First-principles data

[PBEsol+DMFT at 600 K with a fixed double counting, paramagnetic] Ta₃AlC₂ MAX phase: paramagnet's gap by DMFT = 0.0 eV, mass enhancement by DMFT = 1.06, electronic heat capacity coefficient γ by DMFT, per formula unit = 1.1 mJ/(mol K²), instantaneous local moment by DMFT = 1.667 μB, lasting local moment by DMFT = 0.07 μB
[r2SCAN+DMFT at 600 K with a fixed double counting, paramagnetic] monoclinic GdNi₂B₂ in C2/c, #15: paramagnet's gap by DMFT = 0.0 eV, mass enhancement by DMFT = 1.11, electronic heat capacity coefficient γ by DMFT, per formula unit = 5.5 mJ/(mol K²), largest instantaneous local moment along one axis by DMFT = 1.04 μB, paramagnet's largest lasting local moment along one axis by DMFT = 0.05 μB
[r2SCAN+DMFT at 600 K with a fixed double counting, paramagnetic] Cr3Fe3BP2 in P-62m, double counting: fixed, bands: r2scan, kelvin: 600: paramagnet's gap by DMFT = 0.0 eV, lasting local moment by DMFT = 1.33 μB, instantaneous local moment by DMFT = 2.34 μB
[PBEsol+DMFT at 600 K with a fixed double counting, paramagnetic] hexagonal Hf₃Fe₂CuSn₃ in P6̄2m, #189, double counting: fixed, bands: pbesol, kelvin: 600: paramagnet's gap by DMFT = 0.0 eV, mass enhancement by DMFT = 1.68, electronic heat capacity coefficient γ by DMFT, per formula unit = 23.3 mJ/(mol K²), paramagnet's largest lasting local moment along one axis by DMFT = 0.64 μB, largest instantaneous local moment along one axis by DMFT = 1.86 μB
[PBEsol+DMFT at 600 K with a fixed double counting, paramagnetic] hexagonal LaCo₄B in P6/mmm, #191, double counting: fixed, kelvin: 600: paramagnet's gap by DMFT = 0.0 eV, mass enhancement by DMFT = 2.30, electronic heat capacity coefficient γ by DMFT, per formula unit = 84.0 mJ/(mol K²), paramagnet's largest lasting local moment along one axis by DMFT = 1.20 μB, largest instantaneous local moment along one axis by DMFT = 1.72 μB
[PBEsol+DMFT at 600 K with a fixed double counting, paramagnetic] orthorhombic FePd₂ in Cmmm, #65: paramagnet's gap by DMFT = 0.0 eV, largest instantaneous local moment along one axis by DMFT = 3.06 μB, paramagnet's largest lasting local moment along one axis by DMFT = 2.94 μB
[r2SCAN+DMFT at 600 K with a fixed double counting, paramagnetic] monoclinic Zr₄Co₂In₄Sn in P2/m, #10: paramagnet's gap by DMFT = 0.0 eV, mass enhancement by DMFT = 1.13, electronic heat capacity coefficient γ by DMFT, per formula unit = 12.1 mJ/(mol K²), largest instantaneous local moment along one axis by DMFT = 1.42 μB, paramagnet's largest lasting local moment along one axis by DMFT = 0.16 μB
[PBEsol+DMFT at 600 K with a fixed double counting, paramagnetic] Fe5Si3 in I4/mcm, double counting: fixed, bands: pbesol, kelvin: 600: paramagnet's gap by DMFT = 0.0 eV, mass enhancement by DMFT = 2.21, electronic heat capacity coefficient γ by DMFT, per formula unit = 64.8 mJ/(mol K²), paramagnet's largest lasting local moment along one axis by DMFT = 0.99 μB, largest instantaneous local moment along one axis by DMFT = 1.93 μB [expt.: Fe5Si3 (P63/mcm): band gap 0 eV (metallic, no gap)]
[PBEsol+DMFT at 600 K with a fixed double counting, paramagnetic] cubic CoNi₂Zn in Fm3̄m, #225, double counting: fixed, kelvin: 600: paramagnet's gap by DMFT = 0.0 eV, paramagnet's largest lasting local moment along one axis by DMFT = 1.70 μB, largest instantaneous local moment along one axis by DMFT = 1.87 μB
[r2SCAN+DMFT at 600 K with a fixed double counting, paramagnetic] Fe6PdCuAl8 in P4/mmm: paramagnet's gap by DMFT = 0.0 eV, largest instantaneous local moment along one axis by DMFT = 1.67 μB, paramagnet's largest lasting local moment along one axis by DMFT = 0.55 μB
[r2SCAN+DMFT at 600 K with a fixed double counting, paramagnetic] hexagonal CoRhPd₂ in P6̄m2, #187, double counting: fixed, bands: r2scan, kelvin: 600: paramagnet's gap by DMFT = 0.0 eV, paramagnet's largest lasting local moment along one axis by DMFT = 1.57 μB, largest instantaneous local moment along one axis by DMFT = 1.88 μB
[r2SCAN+DMFT at 600 K with a fixed double counting, paramagnetic] orthorhombic Ti₂Fe₃Pt₃ in Pmmm, #47, double counting: fixed, bands: r2scan, kelvin: 600: paramagnet's gap by DMFT = 0.0 eV, lasting local moment by DMFT = 1.28 μB, instantaneous local moment by DMFT = 2.113 μB